{"compound": "monoclinic Au2LaCa", "space_group": "P2_1/m, no. 11", "method": "r2SCAN meta-GGA", "quadrupole coupling size (La) [MHz]": 33.6, "highest NQR line (La) [MHz]": 7.13}
{"compound": "monoclinic Y3La2CaTe6", "space_group": "C2/m, no. 12", "method": "r2SCAN+rVV10", "quadrupole coupling size (La) [MHz]": 2.87, "highest NQR line (La) [MHz]": 0.615}
{"compound": "Ca3Ag3Sb2As", "space_group": "P-62m", "method": "r2SCAN meta-GGA", "quadrupole coupling size (As) [MHz]": 109, "highest NQR line (As) [MHz]": 54.7}
{"compound": "tetragonal Sn3GaPd4Ca2", "space_group": "P-4m2, no. 115", "method": "r2SCAN meta-GGA", "quadrupole coupling size (Ga) [MHz]": 11.1, "highest NQR line (Ga) [MHz]": 5.57}
{"compound": "orthorhombic Zn2Ni6Mn", "space_group": "Fmmm, no. 69", "method": "r2SCAN meta-GGA", "quadrupole coupling size (Zn) [MHz]": 3.75, "highest NQR line (Zn) [MHz]": 1.13}
{"compound": "Pd8In2S", "space_group": "Immm", "method": "r2SCAN meta-GGA", "quadrupole coupling size (S) [MHz]": 3.22, "highest NQR line (S) [MHz]": 1.74}
{"compound": "tetragonal Ni4ZrSi2", "space_group": "P4_2/mnm, no. 136", "method": "r2SCAN meta-GGA", "quadrupole coupling size (Ni) [MHz]": 2.37, "highest NQR line (Ni) [MHz]": 1.29, "field gradient Vzz (Si) [×10²¹ V/m²]": -1.22, "field gradient's asymmetry (Si)": 0.03}
{"compound": "cubic CuYbK2Cl6", "space_group": "Fm-3m, no. 225", "method": "r2SCAN+rVV10", "quadrupole coupling size (Cu) [MHz]": 2.14, "highest NQR line (Cu) [MHz]": 1.07, "field gradient Vzz (Cl) [×10²¹ V/m²]": 6.93, "field gradient's asymmetry (Cl)": 0.04, "quadrupole coupling size (Cl) [MHz]": 13.7, "highest NQR line (Cl) [MHz]": 6.85}